{"formula": "In0.1875Al0.6875Ga0.125P/AlP on In0.1875Al0.6875Ga0.125P(001)", "xc": "HSE06+SOC", "conduction-band edge of AlP above that of In0.1875Al0.6875Ga0.125P [eV]": -0.226, "valence-band edge of In0.1875Al0.6875Ga0.125P above that of AlP [eV]": 0.129, "computed band gap of In0.1875Al0.6875Ga0.125P [eV]": 2.20, "computed band gap of AlP [eV]": 2.10}
{"formula": "junction between ZnTe0.125Se0.875 and Cd0.125Mg0.875S0.9375Se0.0625, coherently strained to (001)-oriented ZnSe", "xc": "HSE06+SOC", "conduction-band edge of Cd0.125Mg0.875S0.9375Se0.0625 above that of ZnTe0.125Se0.875 [eV]": 0.247, "valence-band edge of ZnTe0.125Se0.875 above that of Cd0.125Mg0.875S0.9375Se0.0625 [eV]": 1.64, "computed band gap of ZnTe0.125Se0.875 [eV]": 2.07, "computed band gap of Cd0.125Mg0.875S0.9375Se0.0625 [eV]": 3.95}
{"formula": "junction between β-Al0.25In0.25Ga1.5O3 and β-Ga1.5Al0.5O3, coherently strained to (010)-oriented β-Al0.25In0.25Ga1.5O3", "xc": "a dielectric-dependent hybrid+SOC", "conduction-band edge of β-Ga1.5Al0.5O3 above that of β-Al0.25In0.25Ga1.5O3 [eV]": 0.449, "computed band gap of β-Al0.25In0.25Ga1.5O3 [eV]": 4.944, "computed band gap of β-Ga1.5Al0.5O3 [eV]": 5.315}
{"formula": "junction between CaHfO3 and AgNbO3, coherently strained to (001)-oriented GdScO3", "xc": "a dielectric-dependent hybrid+SOC", "remark": "this method failed a lab check: barrier for electrons", "conduction-band edge of AgNbO3 above that of CaHfO3 [eV]": -3.23}
{"formula": "junction between PbTiO3 and CaHfO3, coherently strained to (001)-oriented AgNbO3", "xc": "a dielectric-dependent hybrid+SOC", "remark": "this method failed a lab check: barrier for electrons", "conduction-band edge of CaHfO3 above that of PbTiO3 [eV]": 2.87}
{"formula": "In0.9375Al0.0625As0.5625P0.4375/InAs0.4375P0.5625 on InP(001)", "xc": "HSE06+SOC", "conduction-band edge of InAs0.4375P0.5625 above that of In0.9375Al0.0625As0.5625P0.4375 [eV]": -0.027, "valence-band edge of In0.9375Al0.0625As0.5625P0.4375 above that of InAs0.4375P0.5625 [eV]": 0.031, "computed band gap of In0.9375Al0.0625As0.5625P0.4375 [eV]": 0.893, "computed band gap of InAs0.4375P0.5625 [eV]": 0.896}
{"formula": "β-Al0.25In0.25Ga1.5O3/β-Al1.5In0.5O3 on β-Al0.25In0.25Ga1.5O3(−201)", "xc": "a dielectric-dependent hybrid+SOC", "conduction-band edge of β-Al1.5In0.5O3 above that of β-Al0.25In0.25Ga1.5O3 [eV]": 0.912, "computed band gap of β-Al0.25In0.25Ga1.5O3 [eV]": 4.949, "computed band gap of β-Al1.5In0.5O3 [eV]": 6.077}
{"formula": "junction between Ge0.46875Si0.53125 and Ge0.25Si0.75, coherently strained to (001)-oriented Si", "xc": "HSE06+SOC", "conduction-band edge of Ge0.25Si0.75 above that of Ge0.46875Si0.53125 [eV]": -0.0877, "valence-band edge of Ge0.46875Si0.53125 above that of Ge0.25Si0.75 [eV]": 0.224, "computed band gap of Ge0.46875Si0.53125 [eV]": 0.799, "computed band gap of Ge0.25Si0.75 [eV]": 0.935}
{"formula": "junction between In0.75Ga0.25As0.5625P0.4375 and In0.25Al0.6875Ga0.0625As, coherently strained to (001)-oriented InP", "xc": "HSE06+SOC", "conduction-band edge of In0.25Al0.6875Ga0.0625As above that of In0.75Ga0.25As0.5625P0.4375 [eV]": 0.690, "valence-band edge of In0.75Ga0.25As0.5625P0.4375 above that of In0.25Al0.6875Ga0.0625As [eV]": 0.116, "computed band gap of In0.75Ga0.25As0.5625P0.4375 [eV]": 0.894, "computed band gap of In0.25Al0.6875Ga0.0625As [eV]": 1.70}
{"formula": "junction between Ga0.8125Al0.1875Sb and InSb0.1875As0.8125, coherently strained to (110)-oriented InAs", "xc": "HSE06+SOC", "conduction-band edge of InSb0.1875As0.8125 above that of Ga0.8125Al0.1875Sb [eV]": -1.00, "valence-band edge of Ga0.8125Al0.1875Sb above that of InSb0.1875As0.8125 [eV]": 0.310, "computed band gap of Ga0.8125Al0.1875Sb [eV]": 0.826, "computed band gap of InSb0.1875As0.8125 [eV]": 0.136}
{"formula": "Ge/MgS on MgS(110)", "xc": "HSE06+SOC", "remark": "this method failed a lab check: barrier for electrons", "conduction-band edge of MgS above that of Ge [eV]": 0.503}
{"formula": "junction between Ga0.8125In0.1875Sb and Ga0.9375In0.0625Sb, coherently strained to (001)-oriented GaSb", "xc": "HSE06+SOC", "conduction-band edge of Ga0.9375In0.0625Sb above that of Ga0.8125In0.1875Sb [eV]": 0.030, "valence-band edge of Ga0.8125In0.1875Sb above that of Ga0.9375In0.0625Sb [eV]": 0.044, "computed band gap of Ga0.8125In0.1875Sb [eV]": 0.425, "computed band gap of Ga0.9375In0.0625Sb [eV]": 0.499}
{"formula": "Ge/ZnSe on Si0.0625Ge0.9375(110)", "xc": "HSE06+SOC", "remark": "this method failed a lab check: barrier for electrons", "conduction-band edge of ZnSe above that of Ge [eV]": 0.070, "experiment": "the interface of Ge with ZnSe: conduction band offset = 0.51 eV (ZnSe's edge is the higher, average of several measurements, amorphous and crystalline Ge, photoemission)"}
{"formula": "junction between YIn0.75Sc0.25O3 and NaSb0.25Ta0.75O3, coherently strained to (001)-oriented Sr0.5Pb0.5TiO3", "xc": "a dielectric-dependent hybrid+SOC", "remark": "this method failed a lab check: barrier for electrons", "conduction-band edge of NaSb0.25Ta0.75O3 above that of YIn0.75Sc0.25O3 [eV]": -1.65}
{"formula": "junction between BaSnO3 and La0.5Bi0.5Al0.25Sc0.75O3, coherently strained to (001)-oriented NdScO3", "xc": "a dielectric-dependent hybrid+SOC", "remark": "this method failed a lab check: barrier for electrons", "conduction-band edge of La0.5Bi0.5Al0.25Sc0.75O3 above that of BaSnO3 [eV]": 1.724}
{"formula": "junction between InP0.3125As0.6875 and InP, coherently strained to (001)-oriented InP", "xc": "HSE06+SOC", "conduction-band edge of InP above that of InP0.3125As0.6875 [eV]": 0.324, "valence-band edge of InP0.3125As0.6875 above that of InP [eV]": 0.430, "computed band gap of InP0.3125As0.6875 [eV]": 0.631, "computed band gap of InP [eV]": 1.384}
{"formula": "junction between Al0.125In0.875As and Ga0.5625Al0.4375Sb, coherently strained to (001)-oriented InAs", "xc": "HSE06+SOC", "conduction-band edge of Ga0.5625Al0.4375Sb above that of Al0.125In0.875As [eV]": 1.099, "valence-band edge of Al0.125In0.875As above that of Ga0.5625Al0.4375Sb [eV]": -0.472, "computed band gap of Al0.125In0.875As [eV]": 0.487, "computed band gap of Ga0.5625Al0.4375Sb [eV]": 1.113}
{"formula": "junction between β-In0.5Al1.5O3 and β-Al1.25In0.5Ga0.25O3, coherently strained to (001)-oriented β-Ga2O3", "xc": "a dielectric-dependent hybrid+SOC", "conduction-band edge of β-Al1.25In0.5Ga0.25O3 above that of β-In0.5Al1.5O3 [eV]": -0.355, "computed band gap of β-In0.5Al1.5O3 [eV]": 6.107, "computed band gap of β-Al1.25In0.5Ga0.25O3 [eV]": 5.597}
{"formula": "junction between InP0.5625As0.4375 and InP0.9375As0.0625, coherently strained to (001)-oriented InP", "xc": "HSE06+SOC", "conduction-band edge of InP0.9375As0.0625 above that of InP0.5625As0.4375 [eV]": 0.175, "valence-band edge of InP0.5625As0.4375 above that of InP0.9375As0.0625 [eV]": 0.238, "computed band gap of InP0.5625As0.4375 [eV]": 0.896, "computed band gap of InP0.9375As0.0625 [eV]": 1.309}
{"formula": "junction between Ge and GaP, coherently strained to (110)-oriented In0.25Ga0.75P", "xc": "HSE06+SOC", "remark": "this method failed a lab check: barrier for electrons", "conduction-band edge of GaP above that of Ge [eV]": 0.413, "experiment": "the interface of Ge with GaP: conduction band offset = 0.77 eV (in size, (110) face, amorphous Ge on GaP(110), photoemission)"}
{"formula": "junction between Al0.3125In0.6875P and InP, coherently strained to (001)-oriented InP", "xc": "HSE06+SOC", "conduction-band edge of InP above that of Al0.3125In0.6875P [eV]": -0.417, "valence-band edge of Al0.3125In0.6875P above that of InP [eV]": -0.034, "computed band gap of Al0.3125In0.6875P [eV]": 1.835, "computed band gap of InP [eV]": 1.384}
{"formula": "junction between Sr0.5Ba0.5HfO3 and Ba0.5Pb0.5Zr0.5Sn0.5O3, coherently strained to (001)-oriented Sr0.5Ba0.5HfO3", "xc": "a dielectric-dependent hybrid+SOC", "remark": "this method failed a lab check: barrier for electrons", "conduction-band edge of Ba0.5Pb0.5Zr0.5Sn0.5O3 above that of Sr0.5Ba0.5HfO3 [eV]": -0.770}
{"formula": "junction between Ga0.6875Al0.3125As and ZnSe0.6875S0.3125, coherently strained to (110)-oriented GaAs", "xc": "HSE06+SOC", "remark": "this method failed a lab check: barrier for electrons", "conduction-band edge of ZnSe0.6875S0.3125 above that of Ga0.6875Al0.3125As [eV]": -0.279}
{"formula": "Si0.3125Ge0.6875/Ge on Ge(110)", "xc": "HSE06+SOC", "conduction-band edge of Ge above that of Si0.3125Ge0.6875 [eV]": 0.030, "valence-band edge of Si0.3125Ge0.6875 above that of Ge [eV]": -0.207, "computed band gap of Si0.3125Ge0.6875 [eV]": 0.893, "computed band gap of Ge [eV]": 0.716}
{"formula": "junction between Ge0.125Si0.875 and Si, coherently strained to (001)-oriented Si0.75Ge0.25", "xc": "HSE06+SOC", "conduction-band edge of Si above that of Ge0.125Si0.875 [eV]": -0.099, "valence-band edge of Ge0.125Si0.875 above that of Si [eV]": 0.063, "computed band gap of Ge0.125Si0.875 [eV]": 0.997, "computed band gap of Si [eV]": 0.961}
{"formula": "junction between In0.25Al0.75As0.6875P0.3125 and Al0.9375Ga0.0625As0.8125P0.1875, coherently strained to (001)-oriented GaAs", "xc": "HSE06+SOC", "conduction-band edge of Al0.9375Ga0.0625As0.8125P0.1875 above that of In0.25Al0.75As0.6875P0.3125 [eV]": -0.081, "valence-band edge of In0.25Al0.75As0.6875P0.3125 above that of Al0.9375Ga0.0625As0.8125P0.1875 [eV]": 0.123, "computed band gap of In0.25Al0.75As0.6875P0.3125 [eV]": 1.915, "computed band gap of Al0.9375Ga0.0625As0.8125P0.1875 [eV]": 1.956}
{"formula": "junction between Al0.625In0.375Sb and AlSb, coherently strained to (110)-oriented Al0.625In0.375Sb", "xc": "HSE06+SOC", "conduction-band edge of AlSb above that of Al0.625In0.375Sb [eV]": 0.020, "valence-band edge of Al0.625In0.375Sb above that of AlSb [eV]": 0.115, "computed band gap of Al0.625In0.375Sb [eV]": 1.226, "computed band gap of AlSb [eV]": 1.360}
{"formula": "junction between ZnTe0.3125S0.6875 and ZnSe0.875S0.125, coherently strained to (001)-oriented ZnSe0.875S0.125", "xc": "HSE06+SOC", "conduction-band edge of ZnSe0.875S0.125 above that of ZnTe0.3125S0.6875 [eV]": -0.071, "valence-band edge of ZnTe0.3125S0.6875 above that of ZnSe0.875S0.125 [eV]": 0.421, "computed band gap of ZnTe0.3125S0.6875 [eV]": 2.052, "computed band gap of ZnSe0.875S0.125 [eV]": 2.401}
{"formula": "junction between GaAs and Ga0.875In0.125As, coherently strained to (110)-oriented GaAs", "xc": "HSE06+SOC", "conduction-band edge of Ga0.875In0.125As above that of GaAs [eV]": -0.121, "valence-band edge of GaAs above that of Ga0.875In0.125As [eV]": -0.076, "computed band gap of GaAs [eV]": 1.304, "computed band gap of Ga0.875In0.125As [eV]": 1.108}
{"formula": "junction between Al0.9375In0.0625P and Ga0.625In0.375P, coherently strained to (001)-oriented GaAs0.375P0.625", "xc": "HSE06+SOC", "conduction-band edge of Ga0.625In0.375P above that of Al0.9375In0.0625P [eV]": 0.518, "valence-band edge of Al0.9375In0.0625P above that of Ga0.625In0.375P [eV]": -0.612, "computed band gap of Al0.9375In0.0625P [eV]": 2.18, "computed band gap of Ga0.625In0.375P [eV]": 2.09}
{"formula": "junction between Si and Ge0.5Si0.5, coherently strained to (110)-oriented Si", "xc": "HSE06+SOC", "conduction-band edge of Ge0.5Si0.5 above that of Si [eV]": 0.110, "valence-band edge of Si above that of Ge0.5Si0.5 [eV]": -0.539, "computed band gap of Si [eV]": 1.12, "computed band gap of Ge0.5Si0.5 [eV]": 0.693, "experiment": "the interface of Si with Si0.5Ge0.5: conduction band offset = 30 meV (Si0.5Ge0.5's edge is the higher, film, strained, on unstrained Si (y = 0), error 60 meV, in situ x-ray photoemission), valence band offset = 240 meV (Si0.5Ge0.5's edge is the higher, film, strained, on Si0.75Ge0.25 buffer, error 60 meV, in situ x-ray photoemission)"}
{"formula": "SrHfO3/BaSnO3 on PbHfO3(001)", "xc": "a dielectric-dependent hybrid+SOC", "remark": "this method failed a lab check: barrier for electrons", "conduction-band edge of BaSnO3 above that of SrHfO3 [eV]": -3.334}